formula & space group & system & theory & remark & result \\
\hline
Y$_2$OS$_2$ & P2$_1$/c & S interstitial (S$_\text{i}$) & HSE06 & - & transition level above valence band (+2/0) 0.55 eV; transition level below conduction band (+2/0) 3.04 eV; transition level above valence band (0/-2) 2.57 eV; transition level below conduction band (0/-2) 1.01 eV \\
Zr2ON2 & P1 & interstitial Zr & HSE06 & further charges may be stable & transition level above valence band (+1/0) 2.59 eV; transition level below conduction band (+1/0) 0.06 eV \\
beta-silicon nitride & - & N-site B (B$_\text{N}$), 2c site (1/3, 2/3, 0.25) & HSE06 & - & transition level above valence band (-1/-2) 4.83 eV; transition level below conduction band (-1/-2) 0.94 eV \\
hafnium disulphide (HfS$_2$) & Fd$\bar{3}$m & H interstitial defect (H$_\text{i}$) & HSE06 & - & transition level above valence band (+1/0) 1.43 eV; transition level below conduction band (+1/0) 0.00 eV \\
W$_3$Se$_4$S$_2$ & P$\bar{6}$m2 & Se-site N (N$_\text{Se}$), Wyckoff site 2g, x = 0, y = 0, z = 0.4 & r²SCAN+rVV10 with HSE06 band edges & further charges may be stable; The perfect crystal gains by a distortion that a defect or a carrier set off in another calculation, so it is probably unstable at 0 K, and these numbers are for the undistorted form & transition level above valence band (0/-1) 0.70 eV; transition level below conduction band (0/-1) 0.37 eV \\
BaAg$_2$S$_2$ & P$\bar{3}$m1 & S interstitial (S$_\text{i}$) & HSE06 & - & transition level above valence band (+1/0) 0.21 eV; transition level below conduction band (+1/0) 1.75 eV; transition level above valence band (0/-2) 1.81 eV; transition level below conduction band (0/-2) 0.15 eV \\
Ca$_2$ZnO$_3$ & Cmc2$_1$ & O interstitial (O$_\text{i}$) & HSE06 & - & transition level above valence band (+1/0) 0.15 eV; transition level below conduction band (+1/0) 3.92 eV; transition level above valence band (0/-1) 1.99 eV; transition level below conduction band (0/-1) 2.08 eV; transition level above valence band (-1/-2) 2.32 eV; transition level below conduction band (-1/-2) 1.75 eV \\
R-niobia & C2/m & O interstitial (O$_\text{i}$) & HSE06 & - & transition level above valence band (+3/+2) 0.91 eV; transition level below conduction band (+3/+2) 2.90 eV; transition level above valence band (+2/0) 1.12 eV; transition level below conduction band (+2/0) 2.70 eV; transition level above valence band (0/-2) 2.12 eV; transition level below conduction band (0/-2) 1.70 eV \\